First-principles data

Calculations on the titanium tin arsenide Ti6Sn2As (P-62m, No. 189) with r2SCAN yield an elastic tensor component C11 of 207 GPa, an elastic tensor component C12 of 92.4 GPa, an elastic tensor component C13 of 98.1 GPa, an elastic tensor component C33 of 154 GPa and an elastic tensor component C44 of 72.0 GPa. Calculations on La2Ni2Ga intermetallic (C2/c, No. 15) with r2SCAN yield an elastic tensor component C46 of 0.6 GPa.